Simulation summary

W2RuPd2Si4 in P3m1 by OFR2 -> cell volume per atom 16.3 A^3/atom
Sr3MnTi2O9 in P-3m1 by r2SCAN+U -> mean combined spin moment of each Mn atom and the polarization it induces 3 μ_B
Sc3SbTe2 in R-3m by r2SCAN+rVV10 -> cell volume per atom 25.3 A^3/atom
KAg2NpBr8 in P-1 by r2SCAN+U -> cell volume per atom 34.3 A^3/atom